fluorite-type NiSi2, pressure: 2 GPa
functional: DFT (LDA)
lowest zone-centre optic mode frequency (negative when imaginary): 321.0 cm^-1